* ZnGaAlS4 (space group I-4), -1.2% biaxial strain in the (001) plane: PBEsol+D3(BJ) (remark: doubtful) harmonic mean of the directional hole effective masses 0.516 m0
* orthorhombic Y₃Ir₂Zn₉ (space group Immm, orthorhombic): r2SCAN 4d orbital population per Y atom (occupied states) 2.6, occupied Y 4d band center relative to the Fermi level -2.32 eV, 5d orbital population per Ir atom (occupied states) 8.4, occupied Ir 5d band center relative to the Fermi level -2.47 eV, 3d orbital population per Zn atom (occupied states) 9.9, occupied Zn 3d band center relative to the Fermi level -7.41 eV
* orthorhombic Cs₈Sb₂Po (space group Immm, orthorhombic): r2SCAN+rVV10 energy above the convex hull 3 meV atom⁻¹, energy of cohesion 2.02 eV per atom, mass density 4.53 g/cm³, formation enthalpy with spin-orbit coupling -0.712 eV per atom
* trigonal Ru₂Al (space group P3̄m1, trigonal): HSE06 (remark: not the ground state) ΔE_f -0.50 eV per atom